With r2SCAN meta-GGA, we obtain for LiGaGeO4 [R-3] a vibrational free energy F_vib at T = 50 K of 77 meV per atom, a vibrational free energy F_vib at T = 100 K of 76 meV per atom, a vibrational free energy F_vib at T = 200 K of 68 meV per atom, a vibrational free energy F_vib at T = 298 K of 53 meV per atom, a vibrational free energy F_vib at T = 600 K of -25 meV per atom and a vibrational free energy F_vib at T = 1000 K of -183 meV per atom.